Calculated properties

a-In0.2Ge0.21P0.12Se0.47; r2SCAN+rVV10 (remark: a learned potential made the glass; this method failed its lab check; its conductivities tend to be low); Allen-Feldman thermal conductivity at 100 K 0.181 W/m·K; Allen-Feldman thermal conductivity at 150 K 0.196 W/m·K; Allen-Feldman thermal conductivity at 200 K 0.202 W/m·K; Allen-Feldman thermal conductivity at 250 K 0.205 W/m·K; Allen-Feldman thermal conductivity at 400 K 0.209 W/m·K; Allen-Feldman thermal conductivity at 500 K 0.209 W/m·K
amorphous Ta55Si45 oxide; r2SCAN+rVV10 (remark: a learned potential made the glass; this method failed its lab check; its conductivities tend to be low); Allen-Feldman thermal conductivity at 100 K 0.334 W/m·K; Allen-Feldman thermal conductivity at 150 K 0.443 W/m·K; Allen-Feldman thermal conductivity at 200 K 0.519 W/m·K; Allen-Feldman thermal conductivity at 250 K 0.576 W/m·K; Allen-Feldman thermal conductivity at 400 K 0.683 W/m·K; Allen-Feldman thermal conductivity at 500 K 0.723 W/m·K
a-Sn0.79Si0.21O2; r2SCAN+rVV10 (remark: a learned potential made the glass; this method failed its lab check; its conductivities tend to be low); Allen-Feldman thermal conductivity at 100 K 0.376 W/m·K; Allen-Feldman thermal conductivity at 150 K 0.497 W/m·K; Allen-Feldman thermal conductivity at 200 K 0.578 W/m·K; Allen-Feldman thermal conductivity at 250 K 0.635 W/m·K; Allen-Feldman thermal conductivity at 400 K 0.726 W/m·K; Allen-Feldman thermal conductivity at 500 K 0.754 W/m·K
a-Ge0.2Te0.45S0.35; r2SCAN+rVV10 (remark: a learned potential made the glass; the alloy has partly unmixed; this method failed its lab check; its conductivities tend to be low); Allen-Feldman thermal conductivity at 100 K 0.121 W/m·K; Allen-Feldman thermal conductivity at 150 K 0.129 W/m·K; Allen-Feldman thermal conductivity at 200 K 0.132 W/m·K; Allen-Feldman thermal conductivity at 250 K 0.134 W/m·K; Allen-Feldman thermal conductivity at 400 K 0.137 W/m·K; Allen-Feldman thermal conductivity at 500 K 0.138 W/m·K
a-Sb0.47Te0.53; r2SCAN+rVV10 (remark: a learned potential made the glass; this method failed its lab check; its conductivities tend to be low); Allen-Feldman thermal conductivity at 600 K 0.159 W/m·K
a-Hf0.49Ta0.23Mg0.17Al0.11O1.89; r2SCAN+rVV10 (remark: a learned potential made the glass; this method failed its lab check; its conductivities tend to be low); Allen-Feldman thermal conductivity at 100 K 0.375 W/m·K; Allen-Feldman thermal conductivity at 150 K 0.528 W/m·K; Allen-Feldman thermal conductivity at 200 K 0.647 W/m·K; Allen-Feldman thermal conductivity at 250 K 0.735 W/m·K; Allen-Feldman thermal conductivity at 400 K 0.881 W/m·K; Allen-Feldman thermal conductivity at 500 K 0.927 W/m·K
a-Sn0.72Al0.28O1.86; r2SCAN+rVV10 (remark: a learned potential made the glass; this method failed its lab check; its conductivities tend to be low); Allen-Feldman thermal conductivity at 100 K 0.415 W/m·K; Allen-Feldman thermal conductivity at 150 K 0.577 W/m·K; Allen-Feldman thermal conductivity at 200 K 0.695 W/m·K; Allen-Feldman thermal conductivity at 250 K 0.780 W/m·K; Allen-Feldman thermal conductivity at 400 K 0.920 W/m·K; Allen-Feldman thermal conductivity at 500 K 0.964 W/m·K
a-B-Si-H-N (29 at.% Si, 16 at.% H and 13 at.% N, balance B, 2.162 g/cc); r2SCAN+rVV10 (remark: a learned potential made the glass; this method failed its lab check; its conductivities tend to be low); Allen-Feldman thermal conductivity at 100 K 0.368 W/m·K; Allen-Feldman thermal conductivity at 150 K 0.531 W/m·K; Allen-Feldman thermal conductivity at 200 K 0.639 W/m·K; Allen-Feldman thermal conductivity at 250 K 0.712 W/m·K; Allen-Feldman thermal conductivity at 400 K 0.825 W/m·K; Allen-Feldman thermal conductivity at 500 K 0.859 W/m·K
amorphous Si29Ge23S24Se24; r2SCAN+rVV10 (remark: a learned potential made the glass; this method failed its lab check; its conductivities tend to be low); Allen-Feldman thermal conductivity at 600 K 0.220 W/m·K
a-Sn0.12Ge0.25Te0.63; r2SCAN+rVV10 (remark: a learned potential made the glass; this method failed its lab check; its conductivities tend to be low); Allen-Feldman thermal conductivity at 100 K 0.141 W/m·K; Allen-Feldman thermal conductivity at 150 K 0.146 W/m·K; Allen-Feldman thermal conductivity at 200 K 0.148 W/m·K; Allen-Feldman thermal conductivity at 250 K 0.149 W/m·K; Allen-Feldman thermal conductivity at 400 K 0.150 W/m·K; Allen-Feldman thermal conductivity at 500 K 0.150 W/m·K
amorphous Si66Al34 oxide; r2SCAN+rVV10 (remark: a learned potential made the glass; this method failed its lab check; its conductivities tend to be low); Allen-Feldman thermal conductivity at 100 K 0.450 W/m·K; Allen-Feldman thermal conductivity at 150 K 0.637 W/m·K; Allen-Feldman thermal conductivity at 200 K 0.769 W/m·K; Allen-Feldman thermal conductivity at 250 K 0.864 W/m·K; Allen-Feldman thermal conductivity at 400 K 1.03 W/m·K; Allen-Feldman thermal conductivity at 500 K 1.09 W/m·K
a-In0.1Se0.19S0.71; r2SCAN+rVV10 (remark: a learned potential made the glass; this method failed its lab check; its conductivities tend to be low); Allen-Feldman thermal conductivity at 100 K 0.134 W/m·K; Allen-Feldman thermal conductivity at 150 K 0.143 W/m·K; Allen-Feldman thermal conductivity at 200 K 0.146 W/m·K; Allen-Feldman thermal conductivity at 250 K 0.148 W/m·K; Allen-Feldman thermal conductivity at 400 K 0.151 W/m·K; Allen-Feldman thermal conductivity at 500 K 0.151 W/m·K
a-Ga0.28Te0.66Se0.06; r2SCAN+rVV10 (remark: a learned potential made the glass; this method failed its lab check; its conductivities tend to be low); Allen-Feldman thermal conductivity at 600 K 0.133 W/m·K
a-Ga0.67In0.18Zn0.09Al0.06O1.455; r2SCAN+rVV10 (remark: a learned potential made the glass; this method failed its lab check; its conductivities tend to be low); Allen-Feldman thermal conductivity at 100 K 0.459 W/m·K; Allen-Feldman thermal conductivity at 150 K 0.610 W/m·K; Allen-Feldman thermal conductivity at 200 K 0.712 W/m·K; Allen-Feldman thermal conductivity at 250 K 0.783 W/m·K; Allen-Feldman thermal conductivity at 400 K 0.894 W/m·K; Allen-Feldman thermal conductivity at 500 K 0.928 W/m·K
a-Zr0.75Al0.13Si0.12O1.935; r2SCAN+rVV10 (remark: a learned potential made the glass; this method failed its lab check; its conductivities tend to be low); Allen-Feldman thermal conductivity at 100 K 0.466 W/m·K; Allen-Feldman thermal conductivity at 150 K 0.669 W/m·K; Allen-Feldman thermal conductivity at 200 K 0.815 W/m·K; Allen-Feldman thermal conductivity at 250 K 0.919 W/m·K; Allen-Feldman thermal conductivity at 400 K 1.08 W/m·K; Allen-Feldman thermal conductivity at 500 K 1.13 W/m·K
a-As0.05Te0.49Se0.46; r2SCAN+rVV10 (remark: a learned potential made the glass; this method failed its lab check; its conductivities tend to be low); Allen-Feldman thermal conductivity at 100 K 0.130 W/m·K; Allen-Feldman thermal conductivity at 150 K 0.134 W/m·K; Allen-Feldman thermal conductivity at 200 K 0.136 W/m·K; Allen-Feldman thermal conductivity at 250 K 0.137 W/m·K; Allen-Feldman thermal conductivity at 400 K 0.138 W/m·K; Allen-Feldman thermal conductivity at 500 K 0.138 W/m·K
amorphous silicon aluminum oxynitride (Al/(Si+Al) = 0.27, N/(N+O) = 0.58); r2SCAN+rVV10 (remark: a learned potential made the glass; this method failed its lab check; its conductivities tend to be low); Allen-Feldman thermal conductivity at 100 K 0.483 W/m·K; Allen-Feldman thermal conductivity at 150 K 0.768 W/m·K; Allen-Feldman thermal conductivity at 200 K 0.986 W/m·K; Allen-Feldman thermal conductivity at 250 K 1.15 W/m·K; Allen-Feldman thermal conductivity at 400 K 1.44 W/m·K; Allen-Feldman thermal conductivity at 500 K 1.54 W/m·K
a-Ge0.5Si0.14Te0.15Se0.21; r2SCAN+rVV10 (remark: a learned potential made the glass; this method failed its lab check; its conductivities tend to be low); Allen-Feldman thermal conductivity at 600 K 0.209 W/m·K
a-La0.57Zr0.43O1.715; r2SCAN+rVV10 (remark: a learned potential made the glass; this method failed its lab check; its conductivities tend to be low); Allen-Feldman thermal conductivity at 600 K 0.876 W/m·K
a-In0.41Sn0.36Ga0.23O1.68; r2SCAN+rVV10 (remark: a learned potential made the glass; this method failed its lab check; its conductivities tend to be low); Allen-Feldman thermal conductivity at 600 K 0.893 W/m·K
a-Ge0.37Te0.5Se0.13; r2SCAN+rVV10 (remark: a learned potential made the glass; this method failed its lab check; its conductivities tend to be low); Allen-Feldman thermal conductivity at 600 K 0.143 W/m·K
a-Ge0.45As0.17Se0.38; r2SCAN+rVV10 (remark: a learned potential made the glass; this method failed its lab check; its conductivities tend to be low); Allen-Feldman thermal conductivity at 600 K 0.211 W/m·K
a-Si0.9Sr0.1O1.9; r2SCAN+rVV10 (remark: a learned potential made the glass; this method failed its lab check; its conductivities tend to be low); Allen-Feldman thermal conductivity at 100 K 0.418 W/m·K; Allen-Feldman thermal conductivity at 150 K 0.573 W/m·K; Allen-Feldman thermal conductivity at 200 K 0.682 W/m·K; Allen-Feldman thermal conductivity at 250 K 0.762 W/m·K; Allen-Feldman thermal conductivity at 400 K 0.907 W/m·K; Allen-Feldman thermal conductivity at 500 K 0.960 W/m·K
a-Ta0.6Ba0.4O1.9; r2SCAN+rVV10 (remark: a learned potential made the glass; this method failed its lab check; its conductivities tend to be low); Allen-Feldman thermal conductivity at 600 K 0.538 W/m·K